Calculated properties

At the DFT (r2SCAN) level, AgMg2AlS4 in I-42m (at 600 K) shows a κ_lat of 1.7 W/mK, a lattice thermal conductivity κl in the absence of isotopic disorder of 1.7 W/mK, a lattice thermal conductivity at a crystallite size of 100 nm of 1.3 W/mK, a thermal diffusivity α (lattice only) of 0.91 mm²/s, a volumetric specific heat at constant volume of 1.82 MJ/(m³ K) and an anharmonic phonon linewidth as a percentage of phonon frequency (weighted by heat capacity) of 5.3. According to r2SCAN+rVV10, the (010) facet of C10H12Br4N2Pb in C2/m (top layer a half layer of Br, then 4 H) has a shift of the outer Br atoms toward the vacuum, relative to the slab midplane of -0.29 Å. At the r2SCAN + SOC level, hole-type charge carriers in Zn2In2S5 in P6_3mc (remark: The undoped crystal's own electrons and holes change the coefficient by 10 μV/K or more up to 10¹⁹ per cm³ at 600 K and up to 10¹⁹ at 900 K, and the second set's often at heavier doping and lower temperature too. Those values, of which some even have their sign reversed, hang on the gap, and on giving electrons and holes the same relaxation time. r2SCAN usually makes a gap too narrow. HSE06 gives these bands a gap of 0.85 eV) shows a thermoelectric power at 900 K and a carrier density of 1e+19 cm⁻³ of 143 μV/K, a thermoelectric power at 900 K and a carrier density of 1e+20 cm⁻³ of 241 μV/K and a thermoelectric power at 900 K and a carrier density of 1e+21 cm⁻³ of 51 μV/K. According to r2SCAN, against HSE06's band edges, substitutional Ni on the Ga site in Ga3AlP4 in I-42m has a donor level below the CBM of 2.23 eV, an acceptor CTL w.r.t. VBM of 0.80 eV and a deepest defect transition level, from the nearer of the VBM and CBM of 0.80 eV. According to r2SCAN+rVV10 and r2SCAN, In3AsSe2S in Pmn21 has a largest squared electromechanical coupling factor for thickness-shear vibration of 4.4 %, a maximum effective transverse piezoelectric coefficient e31,f of 0.26 C m⁻² and a (e31,f²/ε)_max of 0.74 GPa. At the r2SCAN with HSE06 band edges level, Cl on O's site in TiSn2O4 in P42/mbc (site 8h at 0.1 0.62 0, in the growth that favours it most) shows an E_f(q = +1, EF = E_VBM) of 0.24 eV and an E_f(q = 0, EF = E_VBM) of 1.65 eV. According to r2SCAN+D3(BJ), Hf2TiS6 in P-3m1 (biaxially strained by +1% in the (0001) plane) (remark: without LO-TO splitting) has a highest-frequency Γ mode without LO–TO splitting of 346 cm⁻¹. At the DFT (r2SCAN) level, Sc3N2S in P63/mmc shows a reflectivity (450 nm) of 20 %, a reflectivity (550 nm) of 20 %, a reflectivity (633 nm) of 33 % and a reflectivity (650 nm) of 36 %. According to DFT (r2SCAN), EuMg2Si2 in I4/mmm has a Eu 5d projected DOS at the Fermi level (states/eV per Eu atom) of 0.50, a Eu 4f projected DOS at the Fermi level (states/eV per Eu atom) of 0.53 and a Si 3p projected DOS at the Fermi level (states/eV per Si atom) of 0.31. According to r2SCAN+rVV10, Ba2RhPd3Bi4 in P-4m2 has an optical absorption per unit volume of a small spherical particle in water between 400 and 700 nm of 25 μm²/μm³ and an optical absorption per unit volume of a small spherical particle in water between 700 and 1350 nm of 7.7 μm²/μm³. According to DFT (r2SCAN), Zr3Pt in Pm-3n (remark: metallic, and in good metals electrons carry most of the heat) has a Wiedemann–Franz estimate of the electron thermal conductivity in PBEsol at 300 K of 10 W/mK, a B/G ratio of 4.55, a P-wave velocity VP of 4.29 km s⁻¹, a shear sound velocity of 1.77 km s⁻¹, a vm of 2.00 km s⁻¹, a θ_Debye of 219 K and a minimum lattice thermal conductivity of 0.59 W/mK. At the r2SCAN+rVV10 level, K3Tm2BiSe6 in C2/m shows an E_f of -1.67 eV per atom. According to DFT (r2SCAN), Mg2CuIn3 in Cmcm has a calculated energy band gap of 0.00 eV. According to HISS, BaCu2Bi2 in P4/nmm has a lowest optical phonon frequency at Γ (imaginary shown as negative) of 24.19 cm⁻¹. According to DFT (PBEsol), the (100) surface of ScZr2Ni2 in P4/mbm (14.5 Å film) has a work function φ of 3.85 eV. According to DFT (r2SCAN), the (100) facet of CePdSb2 in P4/nmm (top layer CePdSb2, then CePdSb2) has a sphere-integrated magnetisation of the outermost cerium atoms of 1.04 Bohr magnetons.